Q: What does HSE06 give for monoclinic ZrNbSe3Te (space group Pm, no. 6) (-1.5% (001) biaxial strain)?
A: The N(E) within ~0.4 eV of E_F is 0.390 states/eV per atom.

Task: estimate the vdW-DF-C09 result for monoclinic MnRu3Ir2 (space group P2/m, no. 10).
Answer: N(E) within ~0.4 eV of E_F 1.024 states/eV per atom, spin polarization near the Fermi level 2.29 % and max. atomic spin moment m_s 1.610 Bohr magnetons

Task: estimate the PBEsol result for Mn_Nb in rhombohedral CrTa2NbC4 (space group R3m, no. 160) (1 in every 4 substituted) (remark: doubtful: this method may have relaxed the cell to another structure than the given one).
Answer: N(E) within ~0.4 eV of E_F 0.451 states/eV per atom, spin polarization near the Fermi level 22.92 %, net spin magnetic moment per cell 3.611 Bohr magnetons and max. atomic spin moment m_s 1.057 Bohr magnetons

Task: estimate the r2SCAN result for monoclinic Ta3AgAu (space group Cm, no. 8).
Answer: N(E) within ~0.4 eV of E_F 0.557 states/eV per atom and ΔE vs. I4mm order -1.309 meV per atom

Task: estimate the OFR2 result for cubic Bi5S8 (space group F-43m, no. 216) (remark: doubtful: the cell's symmetry or starting geometry may have kept it from a lower structure).
Answer: N(E) within ~0.4 eV of E_F 0.335 states/eV per atom

Q: What does r2SCAN+D3(BJ) give for Li_Si in hexagonal YSi2 (1 in every 16 substituted)?
A: The N(E) within ~0.4 eV of E_F is 0.437 states/eV per atom.

Q: What does HSE06 give for Sc3HfZr2Ir6 (space group C2/m)?
A: The N(E) within ~0.4 eV of E_F is 0.340 states/eV per atom and the enthalpy of mixing ΔH_mix from the Cmmm end members ScHfIr2 and ScZrIr2 is -0.018 meV per atom.

Q: What does PBEsol give for tetragonal Hf4PbGeAs6 (space group I-42m, no. 121)?
A: The N(E) within ~0.4 eV of E_F is 0.391 states/eV per atom.

Q: What does LDA give for orthorhombic TaV3Nb2Ru2 (space group Fmmm, no. 69)?
A: The N(E) within ~0.4 eV of E_F is 0.699 states/eV per atom.

Task: estimate the rev-vdW-DF2 result for neutral Ta_Hf in trigonal HfTaSe4 (space group P-3m1, no. 164) (36 atoms/cell).
Answer: N(E) within ~0.4 eV of E_F 0.409 states/eV per atom

Task: estimate the LDA result for orthorhombic TiNbWO8 (space group Amm2, no. 38).
Answer: N(E) within ~0.4 eV of E_F 0.521 states/eV per atom and max. atomic spin moment m_s 0.000 Bohr magnetons

Q: What does HISS give for Hf3V4N7 (space group C2/m) (on the lattice of Hf3Nb4N7)?
A: The N(E) within ~0.4 eV of E_F is 0.096 states/eV per atom.

Task: estimate the MS-PBEl result for rocksalt YP (space group Fm-3m, no. 225).
Answer: N(E) within ~0.4 eV of E_F 0.075 states/eV per atom

Q: What does HISS give for Er_Y (next to 1 Ga and 7 Zn) in rhombohedral Y4Zn3Ga (space group R-3m, no. 166) (25% Er-doped)?
A: The N(E) within ~0.4 eV of E_F is 0.507 states/eV per atom, the spin polarization near the Fermi level is 1.45 %, the net spin magnetic moment per cell is 3.297 Bohr magnetons and the max. atomic spin moment m_s is 3.064 Bohr magnetons.

Task: estimate the r2SCAN+SOC result for trigonal ordered Sn0.4375Ge0.375Si0.1875 (space group P3m1, no. 156).
Answer: N(E) within ~0.4 eV of E_F 0.127 states/eV per atom

Q: What does OFR2 give for monoclinic WPt2Al4 (space group C2/m, no. 12)?
A: The N(E) within ~0.4 eV of E_F is 0.603 states/eV per atom.

Task: estimate the LDA result for Zn_Ga in tetragonal Ca5InGa2 (space group I4/mcm, no. 140) (12.5% Zn-doped).
Answer: N(E) within ~0.4 eV of E_F 0.861 states/eV per atom

Task: estimate the optB88-vdW result for monoclinic Hf2IrSi2 (space group C2/m, no. 12).
Answer: N(E) within ~0.4 eV of E_F 0.361 states/eV per atom

Q: What does r2SCAN+rVV10 give for Hf2WV2Se10 (space group P-3m1)?
A: The N(E) within ~0.4 eV of E_F is 0.412 states/eV per atom, the spin polarization near the Fermi level is 54.91 % and the max. atomic spin moment m_s is 1.428 Bohr magnetons.

Task: estimate the LDA result for monoclinic W10AgAu (space group C2/m, no. 12).
Answer: N(E) within ~0.4 eV of E_F 0.675 states/eV per atom

Task: estimate the HSE03 result for hexagonal HfScNbB6 (space group P-6m2, no. 187).
Answer: N(E) within ~0.4 eV of E_F 0.098 states/eV per atom

Task: estimate the GFN1-xTB (tight binding) result for ZrNb2ReS8 (space group P3m1) (remark: doubtful: it relaxed to a cell whose proportions differ from the given one's by over 8%).
Answer: N(E) within ~0.4 eV of E_F 0.834 states/eV per atom

Q: What does HSE06 give for cubic ZrNi4Cu (space group F-43m, no. 216)?
A: The N(E) within ~0.4 eV of E_F is 0.399 states/eV per atom.

Q: What does r2SCAN give for Co_Pt in L12 Fe3Pt (1 in every 8 substituted)?
A: The N(E) within ~0.4 eV of E_F is 0.862 states/eV per atom, the spin polarization near the Fermi level is -74.81 %, the net spin magnetic moment per cell is 75.67 Bohr magnetons and the max. atomic spin moment m_s is 3.091 Bohr magnetons.

Task: estimate the optPBE-vdW result for hexagonal ZrMn6GaPb5 (space group P-6m2, no. 187) (remark: not the ground state).
Answer: N(E) within ~0.4 eV of E_F 0.717 states/eV per atom, spin polarization near the Fermi level -13.48 % and max. atomic spin moment m_s 2.542 Bohr magnetons

Q: What does HSE06 give for neutral V_Mo (site 3 of 3) in tetragonal NbMo11Al4 (space group I-42m, no. 121) (32 atoms/cell)?
A: The N(E) within ~0.4 eV of E_F is 0.399 states/eV per atom.

Q: What does r2SCAN give for orthorhombic Fe5Ni6Cu (space group Cmmm, no. 65)?
A: The N(E) within ~0.4 eV of E_F is 0.613 states/eV per atom, the spin polarization near the Fermi level is -56.86 % and the max. atomic spin moment m_s is 3.128 Bohr magnetons.

Q: What does r2SCAN+SOC give for Zr substituting for Ta in TaTi3Si2Ge2 (space group Pmm2) (1 in 4)?
A: The N(E) within ~0.4 eV of E_F is 0.517 states/eV per atom.

Q: What does HSE06+D3(BJ) give for trigonal TiNb3S8 (space group P-3m1, no. 164)?
A: The N(E) within ~0.4 eV of E_F is 0.338 states/eV per atom.

Task: estimate the HSEsol result for Sc4RhPt2Pd (space group R-3m).
Answer: N(E) within ~0.4 eV of E_F 0.450 states/eV per atom

Q: What does BLYP give for tetragonal MnCo2Sn (space group I4/mmm, no. 139) (remark: not the ground state)?
A: The N(E) within ~0.4 eV of E_F is 0.767 states/eV per atom and the max. atomic spin moment m_s is 3.181 Bohr magnetons.
Measurements on MnCo2Sn (L2_1, Fm-3m) find an ordered moment of 4 μB (for Mn).

Task: estimate the LDA result for cubic Co2NiAl (space group Fm-3m, no. 225).
Answer: N(E) within ~0.4 eV of E_F 1.177 states/eV per atom, spin polarization near the Fermi level -57.83 % and max. atomic spin moment m_s 0.958 Bohr magnetons